francium europium bromide FrEuBr₃ in Cmcm by r2SCAN+rVV10 -> sizes of spin moments (with spin-orbit coupling, Eu) 6.86 μB, net spin moment (with spin-orbit coupling) 6.98 μB per formula unit
carborundum, migration of the Ru interstitial, 4H, neutral by CCSD(T) embedded in RPA+ (remark: this method missed its lab check) -> migration barrier (within the (0 0 1) plane) 1.86 eV
delta′-strontium metasilicate, point defect Mn_Sr, 4e site (0.26, 0.59, 0.34) by r2SCAN with HSE06 band edges (remark: further charges may be stable) -> zero phonon line (electron capture at charge +1) 4.73 eV, relaxation energy (electron capture at charge +1) 1.66 eV, mean phonon energy (electron capture at charge +1) 71 meV, lower bound on the Huang Rhys factor (electron capture at charge +1) 23.3, classical barrier to nonradiative capture (electron capture at charge +1) 1.42 eV, emission peak if radiative (electron capture at charge +1) 3.07 eV
BaBAsS4 in Pnma by HSE06 hybrid DFT -> calculated least direct gap 3.35 eV, calculated band gap with spin-orbit coupling 3.33 eV
TlAlPAs in Cm, on the lattice of InAlPAs by HSE06 hybrid DFT -> calculated smallest direct gap 1.087 eV
Ni₂Pd intermetallic in I4/mmm by r2SCAN meta-GGA -> field gradient Vzz (Ni) 1.04 ×10²¹ V/m², field gradient's asymmetry (Ni) 0.00, quadrupole coupling size (Ni) 4.09 MHz, highest NQR line (Ni) 2.05 MHz, field gradient Vzz (Pd) 1.42 ×10²¹ V/m², field gradient's asymmetry (Pd) 0.00
C16H11NO2 in P-1 by r2SCAN+rVV10 shifted to the HSE06 gap -> refractive index at 589 nm (at 38° from c) 1.62, refractive index at 589 nm (at 40° from a) 2.12, refractive index at 589 nm (at 49° from b) 2.23
Zr4BN3 in Pm-3m by r2SCAN meta-GGA -> energy of formation -1.7 eV per atom
Sr₂AgGa₂ intermetallic in C2/m by r2SCAN meta-GGA -> mean Bader charge (Sr) 1.33 e, mean Bader charge (Ag) -0.81 e, mean Bader charge (Ga) -0.92 e
TiN(001) on Ti-ended Ti5Si3(0001) (Mn5Si3 structure) by r2SCAN+rVV10 -> work of separation 1.92 J/m², work of adhesion (at most twice the metal's surface energy) 1.92 J/m², contact angle 86 degrees, spacing 2.00 Å
InBaSiH in P3m1 by r2SCAN meta-GGA -> mean electron mass 0.32 electron masses
zirconium tin nitride Zr₂SnN in P6₃/mmc by Eliashberg theory (on r2SCAN's linear response, with PBEsol's spin-orbit correction) -> Sommerfeld coefficient γ in r2SCAN, with any correction for spin-orbit coupling 6.22 mJ/(mol K²), superconducting temperature by anisotropic Eliashberg theory in r2SCAN, with any correction for spin-orbit coupling 2.4 K, electron-phonon coupling λ 0.53, superconducting temperature by isotropic Eliashberg theory 2.1 K, London penetration depth without defects in r2SCAN, with any correction for spin-orbit coupling 46 nm, coherence length without defects in r2SCAN, with any correction for spin-orbit coupling 279 nm
Nb2TeSe3 in P3m1 by r2SCAN+rVV10 -> states at the Fermi level per eV per atom of its element (Nb 4d) 0.82, states at the Fermi level per eV per atom of its element (Te 5s) 0.007, states at the Fermi level per eV per atom of its element (Te 5p) 0.061, states at the Fermi level per eV per atom of its element (Se 4p) 0.13
La4O4Te3 in Amm2 by r2SCAN meta-GGA -> mean Bader basin volume (La) 20.5 Å³, mean Bader basin volume (O) 15.1 Å³, mean Bader basin volume (Te) 38.8 Å³
vanadium silicide V₃Si₂ in P4/mbm by r2SCAN meta-GGA -> permittivity at 633 nm (ε1) 1.4, permittivity at 633 nm (ε2) 21
silver thioaluminate in P4̄m2, pressure: 1 GPa by GGA-PBEsol -> lowest optical phonon at the zone centre (negative if imaginary) 63.34 cm⁻¹, mean electronic relative permittivity 6.155, long-wavelength refractive index (mean over directions) 2.481, birefringence (extraordinary less ordinary index) 0.139 [experimental value: AgAlS2 (chalcopyrite, I-42d) at ambient pressure: refractive index = 2.3]
V₃Ru intermetallic in Immm by SevenNet-l3i5 (machine-learned potential) -> energy of formation -0.2 eV per atom
francium manganese vanadium sulfide Fr₂MnVS₄ in C2/c by r2SCAN+rVV10 -> hole mass (along b) 1.2 m_e
tungstia in P2₁/c, point defect Feᵢ by r2SCAN with HSE06 band edges (remark: further charges may be stable) -> unpaired electrons (charge +4) 4, unpaired electrons (charge +3) 5, unpaired electrons (charge +2) 4, unpaired electrons (charge +1) 3
CuCoCrF6 in P-31c by r2SCAN+U and HSE06 -> highest polar longitudinal frequency 584 cm-1
ordered ZnTe₀.₂Se₀.₈ in I4̄m2 by HSE06 hybrid DFT -> calculated band gap 2.1 eV
barium mercury sulfide BaHgS₂ in Pmc2₁, holes in the valence band by HSE06+SOC -> Seebeck coefficient at 300 K (doping 1e+18 per cm³) 548 μV/K, Seebeck coefficient at 300 K (doping 1e+19 per cm³) 352 μV/K, Seebeck coefficient at 300 K (doping 1e+20 per cm³) 174 μV/K, Seebeck coefficient at 300 K (doping 1e+21 per cm³) 65 μV/K
SnHgSe2 in R3m by SCAN0 -> calculated band gap 1.6 eV
barium copper arsenide BaCu₂As₂ in P4/nmm by HSE06 hybrid DFT -> lowest optical phonon at the zone centre (negative if imaginary) 67.63 cm⁻¹